First-principles data

Q: What does r2SCAN meta-GGA give for SrRu3O9 [No. 11] (at 600 K)?
A: The phonon thermal conductivity in the a direction inside one 100 nm grain is 2.4 W/m-K, the lattice contribution to the thermal conductivity along b within one grain of size 100 nm is 4.2 W/m-K and the lattice contribution to the thermal conductivity along c within one grain of size 100 nm is 2.3 W/m-K.

Task: estimate the r2SCAN meta-GGA result for Ga2Al3PAs4 [No. 160].
Answer: lowest Γ-point phonon frequency excluding acoustic modes (imaginary reported as negative) 52.65 1/cm

Q: What does HSE06 hybrid DFT give for N_O in HfZr3O8 [No. 1] (site 1a at 0.34 0.36 0.4) (remark: further charges may be stable)?
A: The 0–0 transition energy for electron capture starting from charge state 0 is 3.39 eV, the reorganization energy for electron capture by the q = 0 defect is 1.20 eV, the ⟨ħω⟩ (e⁻ capture, initial q = 0) is 55 meV, the S (Huang–Rhys, lower bound) for e⁻ capture at q = 0 is 21.7, the classical energy barrier to non-radiative electron capture by the defect in charge state 0 is 1.00 eV and the PL band maximum ħω_max for radiative capture of a CBM electron in charge state 0 is 2.19 eV.

Q: What does GFN1-xTB (tight binding) give for TiSe2 [No. 60] (-1.6% biaxial strain in the (001) plane) (remark: doubtful: it relaxed to a cell whose proportions differ from the given one's by over 8%)?
A: The lowest Γ-point phonon frequency excluding acoustic modes (imaginary reported as negative) is 56.08 1/cm.